First-principles data

crystal & symmetry & method & spin-phonon shift at Γ [cm⁻¹] & lowest optical vibration at Γ in either order [cm⁻¹] \\
\hline
O'3-NiNaO₂ & C2/m & r²SCAN+U & 5 & 197 \\